| compound | space group | system | theory | remark | result | measured |
|---|---|---|---|---|---|---|
| Ag7In | Pmmm, no. 47 | lattice fixed to that of Ag7Al | PET-OMAD-S (machine-learned potential) | - | Voigt–Reuss–Hill shear modulus 42.06 GPa; VRH Young's modulus 114.2 GPa; polycrystalline Poisson's ratio ν (Hill average) 0.357; polycrystalline longitudinal sound velocity 4.150 km s⁻¹; polycrystalline shear wave velocity 1.957 km s⁻¹; Debye temperature ΘD from the average sound velocity 257.9 K | - |
| KBaTeF | P4/nmm, no. 129 | - | PET-MAD-S 1.6+D3(BJ) (machine-learned potential) | - | Voigt–Reuss–Hill shear modulus 14.90 GPa; VRH Young's modulus 38.41 GPa; elastic stiffness c11 54.59 GPa; elastic stiffness c12 10.23 GPa; elastic stiffness c13 25.16 GPa; elastic stiffness c33 42.47 GPa | - |
| Nb2TaV3 | R-3m, no. 166 | - | SevenNet-0 (machine-learned potential) | - | Voigt–Reuss–Hill shear modulus 39.65 GPa; VRH Young's modulus 111.3 GPa; max. Γ phonon freq. (computed cell) 210.0 cm⁻¹; mixing energy relative to NbV2 and NbTa2 in the Fd-3m structure 28.82 meV/atom; polycrystalline Poisson's ratio ν (Hill average) 0.404; polycrystalline longitudinal sound velocity 5.259 km s⁻¹ | - |
| Sc2NbB6 | P6/mmm, no. 191 | - | PET-OMAD-S (machine-learned potential) | - | Voigt–Reuss–Hill shear modulus 202.4 GPa; VRH Young's modulus 455.1 GPa; elastic stiffness c11 515.5 GPa; elastic stiffness c12 34.51 GPa; elastic stiffness c13 98.65 GPa; elastic stiffness c33 336.8 GPa | - |
| KHBr2 | R-3m, no. 166 | - | SevenNet-0 (machine-learned potential) | - | Voigt–Reuss–Hill shear modulus 1.66 GPa; VRH Young's modulus 4.64 GPa; elastic stiffness c11 8.34 GPa; elastic stiffness c12 5.63 GPa; elastic stiffness c13 7.91 GPa; elastic stiffness c33 19.03 GPa | - |
| Be4ZnTe5 | I-4m2, no. 119 | - | PET-OMat-S+D3(BJ) (machine-learned potential) | - | Voigt–Reuss–Hill shear modulus 35.57 GPa; VRH Young's modulus 88.63 GPa; elastic stiffness c11 111.6 GPa; elastic stiffness c12 20.26 GPa; elastic stiffness c13 41.84 GPa; elastic stiffness c33 92.17 GPa | - |
| BaMg2SbBi | P3m1, no. 156 | - | PET-OMAD-S (machine-learned potential) | - | Voigt–Reuss–Hill shear modulus 21.89 GPa; VRH Young's modulus 54.52 GPa; elastic stiffness c11 66.48 GPa; elastic stiffness c12 22.00 GPa; elastic stiffness c13 21.71 GPa; elastic stiffness c33 58.05 GPa | - |
| Ca3PbSe4 | Imma | - | PET-OMat-S (machine-learned potential) | - | Voigt–Reuss–Hill shear modulus 29.59 GPa; VRH Young's modulus 73.62 GPa; max. Γ phonon freq. (computed cell) 193.6 cm⁻¹; relative energy E_rel (reference: P4/mmm ordering) -1.079 meV/atom; polycrystalline Poisson's ratio ν (Hill average) 0.244; polycrystalline longitudinal sound velocity 4.244 km s⁻¹ | - |
| Ti5SnGa2O2 | Amm2, no. 38 | - | MACE-MPA-0 (machine-learned potential) | doubtful: the cell is unstable against strain in DFT | Voigt–Reuss–Hill shear modulus 32.01 GPa; VRH Young's modulus 88.50 GPa; polycrystalline Poisson's ratio ν (Hill average) 0.382; polycrystalline longitudinal sound velocity 5.301 km s⁻¹; polycrystalline shear wave velocity 2.314 km s⁻¹; Debye temperature ΘD from the average sound velocity 317.6 K | - |
| CaMgTaN3 | P21/m | - | PET-MAD-S 1.6 (machine-learned potential) | - | Voigt–Reuss–Hill shear modulus 97.39 GPa; VRH Young's modulus 238.5 GPa; polycrystalline Poisson's ratio ν (Hill average) 0.225; polycrystalline longitudinal sound velocity 6.358 km s⁻¹; polycrystalline shear wave velocity 3.790 km s⁻¹; Debye temperature ΘD from the average sound velocity 549.7 K | - |
| PtNi2CuCo4 | P4mm, no. 99 | - | EAM (force field) | - | Voigt–Reuss–Hill shear modulus 61.95 GPa; VRH Young's modulus 166.0 GPa; elastic stiffness c11 269.2 GPa; elastic stiffness c12 97.39 GPa; elastic stiffness c13 153.5 GPa; elastic stiffness c33 204.7 GPa | - |
| BaGaF5 | C2/c, no. 15 | - | SevenNet-l3i5 (machine-learned potential) | - | Voigt–Reuss–Hill shear modulus 16.86 GPa; VRH Young's modulus 41.99 GPa; max. Γ phonon freq. (computed cell) 550.3 cm⁻¹; polycrystalline Poisson's ratio ν (Hill average) 0.245; polycrystalline longitudinal sound velocity 3.525 km s⁻¹; polycrystalline shear wave velocity 2.048 km s⁻¹ | - |
| YIn2GaN4 | P3m1 | - | PET-MAD-S 1.6 (machine-learned potential) | - | Voigt–Reuss–Hill shear modulus 46.20 GPa; VRH Young's modulus 124.5 GPa; elastic stiffness c11 210.5 GPa; elastic stiffness c12 96.67 GPa; elastic stiffness c13 94.94 GPa; elastic stiffness c33 225.4 GPa | - |
| β-Ga2O3 | C2/m, no. 12 | - | DFT (PBEsol) | - | Voigt–Reuss–Hill shear modulus 72.68 GPa; VRH Young's modulus 190.7 GPa; polycrystalline Poisson's ratio ν (Hill average) 0.312; polycrystalline longitudinal sound velocity 6.726 km s⁻¹; polycrystalline shear wave velocity 3.514 km s⁻¹ | shear modulus = 88 GPa (β, Voigt average from measured single-crystal stiffnesses), Young's modulus = 228 GPa (β, 298 K, Voigt average of measured single-crystal stiffnesses), Poisson's ratio = 0.295 (β, single crystal) |
| scheelite-type ScVO4 | I41/a | - | r2SCAN meta-GGA | - | Voigt–Reuss–Hill shear modulus 52.16 GPa; VRH Young's modulus 142.3 GPa; elastic stiffness c11 309.0 GPa; elastic stiffness c12 146.7 GPa; elastic stiffness c13 110.9 GPa | - |
| HfPtSe4 | P1, no. 1 | - | MACE-MPA-0+D3(BJ) (machine-learned potential) | - | Voigt–Reuss–Hill shear modulus 17.03 GPa; VRH Young's modulus 44.52 GPa; max. Γ phonon freq. (computed cell) 226.1 cm⁻¹; relative energy E_rel (reference: C2/m ordering) 51.55 meV/atom; polycrystalline Poisson's ratio ν (Hill average) 0.307 | - |
| CaHfN2 | Pmmn | - | PET-OMat-S (machine-learned potential) | - | Voigt–Reuss–Hill shear modulus 30.44 GPa; VRH Young's modulus 83.93 GPa; polycrystalline Poisson's ratio ν (Hill average) 0.379; polycrystalline longitudinal sound velocity 4.922 km s⁻¹; polycrystalline shear wave velocity 2.175 km s⁻¹; Debye temperature ΘD from the average sound velocity 290.6 K | - |
| Sr2AlGeP | P21/m, no. 11 | - | DFT (PBEsol) | - | Voigt–Reuss–Hill shear modulus 24.34 GPa; VRH Young's modulus 62.14 GPa; polycrystalline Poisson's ratio ν (Hill average) 0.276; polycrystalline longitudinal sound velocity 4.509 km s⁻¹; polycrystalline shear wave velocity 2.507 km s⁻¹; Debye temperature ΘD from the average sound velocity 279.8 K | - |
| Mn3CoRuGe3 | P6322 | - | MACE-MPA-0 (machine-learned potential) | - | Voigt–Reuss–Hill shear modulus 65.47 GPa; VRH Young's modulus 169.9 GPa; elastic stiffness c11 249.0 GPa; elastic stiffness c12 105.4 GPa; elastic stiffness c13 71.75 GPa; elastic stiffness c33 266.3 GPa | - |
| Zr2InTe4 | P2/m | - | MACE-MPA-0 (machine-learned potential) | - | Voigt–Reuss–Hill shear modulus 16.34 GPa; VRH Young's modulus 39.16 GPa; polycrystalline Poisson's ratio ν (Hill average) 0.199; polycrystalline longitudinal sound velocity 2.774 km s⁻¹; polycrystalline shear wave velocity 1.701 km s⁻¹; Debye temperature ΘD from the average sound velocity 172.7 K | - |
| ZrCr2B4 | Immm, no. 71 | - | MACE-MPA-0 (machine-learned potential) | - | Voigt–Reuss–Hill shear modulus 173.8 GPa; VRH Young's modulus 429.6 GPa; polycrystalline Poisson's ratio ν (Hill average) 0.236; polycrystalline longitudinal sound velocity 9.101 km s⁻¹; polycrystalline shear wave velocity 5.352 km s⁻¹; Debye temperature ΘD from the average sound velocity 839.1 K | - |
| TiCo8 | I4/mmm, no. 139 | - | MEAM (force field) | - | Voigt–Reuss–Hill shear modulus 55.49 GPa; VRH Young's modulus 152.0 GPa; elastic stiffness c11 318.6 GPa; elastic stiffness c12 101.6 GPa; elastic stiffness c13 160.9 GPa; elastic stiffness c33 261.5 GPa | - |
| CsLaSeTe | R3m, no. 160 | - | SevenNet-0 (machine-learned potential) | - | Voigt–Reuss–Hill shear modulus 13.06 GPa; VRH Young's modulus 33.55 GPa; elastic stiffness c11 44.36 GPa; elastic stiffness c12 17.74 GPa; elastic stiffness c13 16.52 GPa; elastic stiffness c33 43.11 GPa | - |
| Mg2BiSbO6 | R-3, no. 148 | - | SevenNet-0 (machine-learned potential) | - | Voigt–Reuss–Hill shear modulus 68.54 GPa; VRH Young's modulus 176.0 GPa; elastic stiffness c11 236.4 GPa; elastic stiffness c12 97.22 GPa; elastic stiffness c13 83.50 GPa; elastic stiffness c33 222.3 GPa | - |